Calculated properties

Sc6Pd5 (Cmmm, no. 65); r2SCAN meta-GGA; unscreened Drude ħω_p 4.18 eV; minimum unscreened plasma energy over polarizations 3.81 eV; ħω of the lowest plasmon 10.95 eV; Q_LSP (−ε′/ε″) at 633 nm 0.75; percentage of solar radiation absorbed by an opaque slab 39 %; T_lum (film thickness 10 nm) 52 %
YPdSn3 (I4mm); r2SCAN meta-GGA; unscreened Drude ħω_p 4.04 eV; minimum unscreened plasma energy over polarizations 2.50 eV; ħω of the lowest plasmon 12.92 eV; Q_LSP (−ε′/ε″) at 633 nm 0.07; percentage of solar radiation absorbed by an opaque slab 37 %; T_lum (film thickness 10 nm) 15 %
Ca2ZnSb (Amm2, no. 38); r2SCAN+rVV10; unscreened Drude ħω_p 2.59 eV; minimum unscreened plasma energy over polarizations 1.03 eV; ħω of the lowest plasmon 12.50 eV; percentage of solar radiation absorbed by an opaque slab 57 %; T_lum (film thickness 10 nm) 28 %; hyperbolic spectral bandwidth Δ(ħω) 0.88 eV
Sc2MoC3 (Pbam, no. 55); r2SCAN meta-GGA; unscreened Drude ħω_p 2.67 eV; minimum unscreened plasma energy over polarizations 1.69 eV; ħω of the lowest plasmon 19.98 eV; percentage of solar radiation absorbed by an opaque slab 51 %; T_lum (film thickness 10 nm) 35 %; hyperbolic spectral bandwidth Δ(ħω) 0.00 eV
Sr2Rh4InAs3 (P-4m2, no. 115); r2SCAN meta-GGA; unscreened Drude ħω_p 3.40 eV; minimum unscreened plasma energy over polarizations 2.98 eV; ħω of the lowest plasmon 13.72 eV; Q_LSP (−ε′/ε″) at 633 nm 0.29; percentage of solar radiation absorbed by an opaque slab 43 %; T_lum (film thickness 10 nm) 34 %
Ta3Mo (Immm); r2SCAN meta-GGA; unscreened Drude ħω_p 6.58 eV; minimum unscreened plasma energy over polarizations 5.34 eV; ħω of the lowest plasmon 14.52 eV; Q_LSP (−ε′/ε″) at 633 nm 0.09; percentage of solar radiation absorbed by an opaque slab 36 %; T_lum (film thickness 10 nm) 24 %
Mg2Hf3Zr2 (Cmmm); r2SCAN meta-GGA; unscreened Drude ħω_p 3.55 eV; minimum unscreened plasma energy over polarizations 2.67 eV; ħω of the lowest plasmon 14.48 eV; Q_LSP (−ε′/ε″) at 633 nm 0.40; percentage of solar radiation absorbed by an opaque slab 35 %; T_lum (film thickness 10 nm) 23 %
LaY6Se8 (Fm-3m, no. 225); r2SCAN+rVV10; unscreened Drude ħω_p 4.14 eV; ħω of the lowest plasmon 2.03 eV; photon-energy span of the clear window above the plasmon 0.00 eV; Q_LSP (−ε′/ε″) at 633 nm 0.31; percentage of solar radiation absorbed by an opaque slab 46 %; T_lum (film thickness 10 nm) 85 %
Zr6AlN (R-3, no. 148); r2SCAN meta-GGA; unscreened Drude ħω_p 2.77 eV; minimum unscreened plasma energy over polarizations 2.55 eV; ħω of the lowest plasmon 15.24 eV; percentage of solar radiation absorbed by an opaque slab 43 %; T_lum (film thickness 10 nm) 24 %; hyperbolic spectral bandwidth Δ(ħω) 0.00 eV
Sr2AuZnN (P21/m); r2SCAN meta-GGA; unscreened Drude ħω_p 2.30 eV; minimum unscreened plasma energy over polarizations 1.23 eV; ħω of the lowest plasmon 10.31 eV; percentage of solar radiation absorbed by an opaque slab 56 %; T_lum (film thickness 10 nm) 55 %; hyperbolic spectral bandwidth Δ(ħω) 0.17 eV
SrMg4Ga2 (Cmmm, no. 65); r2SCAN meta-GGA; unscreened Drude ħω_p 5.53 eV; minimum unscreened plasma energy over polarizations 5.05 eV; ħω of the lowest plasmon 11.71 eV; Q_LSP (−ε′/ε″) at 633 nm 0.52; percentage of solar radiation absorbed by an opaque slab 32 %; T_lum (film thickness 10 nm) 23 %
SrYRh2In4 (Amm2, no. 38); r2SCAN meta-GGA; unscreened Drude ħω_p 4.14 eV; minimum unscreened plasma energy over polarizations 3.79 eV; ħω of the lowest plasmon 12.08 eV; Q_LSP (−ε′/ε″) at 633 nm 0.06; percentage of solar radiation absorbed by an opaque slab 42 %; T_lum (film thickness 10 nm) 31 %
ScAgZnSn (Pmmm); r2SCAN meta-GGA; unscreened Drude ħω_p 5.70 eV; minimum unscreened plasma energy over polarizations 5.44 eV; ħω of the lowest plasmon 12.87 eV; Q_LSP (−ε′/ε″) at 633 nm 0.09; percentage of solar radiation absorbed by an opaque slab 39 %; T_lum (film thickness 10 nm) 25 %
YAu4In3 (R-3m, no. 166); r2SCAN meta-GGA; unscreened Drude ħω_p 5.69 eV; minimum unscreened plasma energy over polarizations 5.08 eV; ħω of the lowest plasmon 11.68 eV; Q_LSP (−ε′/ε″) at 633 nm 0.52; percentage of solar radiation absorbed by an opaque slab 28 %; T_lum (film thickness 10 nm) 19 %
Ta2PtC (R-3m); r2SCAN meta-GGA; unscreened Drude ħω_p 5.37 eV; minimum unscreened plasma energy over polarizations 3.16 eV; ħω of the lowest plasmon 18.71 eV; percentage of solar radiation absorbed by an opaque slab 41 %; T_lum (film thickness 10 nm) 25 %; hyperbolic spectral bandwidth Δ(ħω) 0.00 eV
BaMg2InSn (P4/nmm); r2SCAN meta-GGA; unscreened Drude ħω_p 3.89 eV; minimum unscreened plasma energy over polarizations 1.17 eV; ħω of the lowest plasmon 10.84 eV; percentage of solar radiation absorbed by an opaque slab 48 %; T_lum (film thickness 10 nm) 24 %; hyperbolic spectral bandwidth Δ(ħω) 0.42 eV
GdTl3 (Pm-3m, no. 221); r2SCAN meta-GGA; unscreened Drude ħω_p 5.64 eV; ħω of the lowest plasmon 10.95 eV; Q_LSP (−ε′/ε″) at 633 nm 0.89; percentage of solar radiation absorbed by an opaque slab 26 %; T_lum (film thickness 10 nm) 24 %; average interband ε₂ between 800 and 2500 nm 48
TaNi2 (I4/mmm); r2SCAN meta-GGA; unscreened Drude ħω_p 4.25 eV; minimum unscreened plasma energy over polarizations 3.83 eV; ħω of the lowest plasmon 16.97 eV; interband absorption onset energy 0.36 eV; percentage of solar radiation absorbed by an opaque slab 49 %; T_lum (film thickness 10 nm) 16 %
La4Ni3Ag (Pmm2, no. 25); r2SCAN meta-GGA; unscreened Drude ħω_p 3.59 eV; minimum unscreened plasma energy over polarizations 3.20 eV; ħω of the lowest plasmon 11.34 eV; Q_LSP (−ε′/ε″) at 633 nm 0.04; percentage of solar radiation absorbed by an opaque slab 42 %; T_lum (film thickness 10 nm) 24 %
Au6AlGe2 (C2/m, no. 12); r2SCAN meta-GGA; unscreened Drude ħω_p 5.79 eV; minimum unscreened plasma energy over polarizations 5.52 eV; ħω of the lowest plasmon 11.73 eV; Q_LSP (−ε′/ε″) at 633 nm 0.62; percentage of solar radiation absorbed by an opaque slab 28 %; T_lum (film thickness 10 nm) 20 %
Sc4GeTe2S (P2/m, no. 10); r2SCAN meta-GGA; unscreened Drude ħω_p 3.24 eV; minimum unscreened plasma energy over polarizations 2.10 eV; ħω of the lowest plasmon 17.25 eV; percentage of solar radiation absorbed by an opaque slab 59 %; T_lum (film thickness 10 nm) 41 %; hyperbolic spectral bandwidth Δ(ħω) 0.34 eV
Ca3PdAu8 (R3m, no. 160); r2SCAN meta-GGA; unscreened Drude ħω_p 4.81 eV; Q_LSP (−ε′/ε″) at 633 nm 0.71; percentage of solar radiation absorbed by an opaque slab 32 %; T_lum (film thickness 10 nm) 37 %; hyperbolic spectral bandwidth Δ(ħω) 0.00 eV; average interband ε₂ between 800 and 2500 nm 38
PdTi4S8 (C2/m, no. 12); r2SCAN meta-GGA; unscreened Drude ħω_p 1.70 eV; minimum unscreened plasma energy over polarizations 1.30 eV; ħω of the lowest plasmon 21.04 eV; percentage of solar radiation absorbed by an opaque slab 59 %; T_lum (film thickness 10 nm) 42 %; hyperbolic spectral bandwidth Δ(ħω) 0.00 eV
AuBe5-type ZrCu5; r2SCAN meta-GGA; unscreened Drude ħω_p 4.07 eV; ħω of the lowest plasmon 9.99 eV; Q_LSP (−ε′/ε″) at 633 nm 0.16; percentage of solar radiation absorbed by an opaque slab 38 %; T_lum (film thickness 10 nm) 22 %; average interband ε₂ between 800 and 2500 nm 47
Sr3Cu2In9 (Immm, no. 71); r2SCAN meta-GGA; unscreened Drude ħω_p 4.20 eV; minimum unscreened plasma energy over polarizations 3.69 eV; ħω of the lowest plasmon 11.27 eV; Q_LSP (−ε′/ε″) at 633 nm 0.14; percentage of solar radiation absorbed by an opaque slab 35 %; T_lum (film thickness 10 nm) 18 %
Ba2RhGa7 (P-4m2); r2SCAN meta-GGA; unscreened Drude ħω_p 3.76 eV; minimum unscreened plasma energy over polarizations 2.68 eV; ħω of the lowest plasmon 11.93 eV; Q_LSP (−ε′/ε″) at 633 nm 0.39; percentage of solar radiation absorbed by an opaque slab 39 %; T_lum (film thickness 10 nm) 23 %
Pd6ZnIn (P4/mmm, no. 123); r2SCAN meta-GGA; unscreened Drude ħω_p 5.62 eV; minimum unscreened plasma energy over polarizations 5.53 eV; Q_LSP (−ε′/ε″) at 633 nm 0.42; percentage of solar radiation absorbed by an opaque slab 34 %; T_lum (film thickness 10 nm) 23 %; hyperbolic spectral bandwidth Δ(ħω) 0.00 eV
VNi5Ga4 (P4/mmm, no. 123); r2SCAN meta-GGA; unscreened Drude ħω_p 5.10 eV; minimum unscreened plasma energy over polarizations 4.59 eV; ħω of the lowest plasmon 15.32 eV; Q_LSP (−ε′/ε″) at 633 nm 0.10; percentage of solar radiation absorbed by an opaque slab 42 %; T_lum (film thickness 10 nm) 33 %
Fe4NiPt (Pmmm); r2SCAN meta-GGA; unscreened Drude ħω_p 6.18 eV; minimum unscreened plasma energy over polarizations 5.78 eV; Q_LSP (−ε′/ε″) at 633 nm 0.11; percentage of solar radiation absorbed by an opaque slab 35 %; T_lum (film thickness 10 nm) 20 %; hyperbolic spectral bandwidth Δ(ħω) 0.00 eV
VCuGaAl (Pmmm, no. 47); r2SCAN meta-GGA; unscreened Drude ħω_p 4.15 eV; minimum unscreened plasma energy over polarizations 4.07 eV; ħω of the lowest plasmon 17.58 eV; percentage of solar radiation absorbed by an opaque slab 52 %; T_lum (film thickness 10 nm) 26 %; hyperbolic spectral bandwidth Δ(ħω) 0.00 eV
HfPtZn (P-62m); r2SCAN meta-GGA; unscreened Drude ħω_p 4.02 eV; minimum unscreened plasma energy over polarizations 3.17 eV; ħω of the lowest plasmon 13.75 eV; percentage of solar radiation absorbed by an opaque slab 43 %; T_lum (film thickness 10 nm) 20 %; hyperbolic spectral bandwidth Δ(ħω) 0.00 eV
Ti4CuZn (P4/mmm, no. 123); r2SCAN meta-GGA; unscreened Drude ħω_p 3.03 eV; minimum unscreened plasma energy over polarizations 2.62 eV; ħω of the lowest plasmon 5.49 eV; percentage of solar radiation absorbed by an opaque slab 42 %; T_lum (film thickness 10 nm) 17 %; hyperbolic spectral bandwidth Δ(ħω) 0.00 eV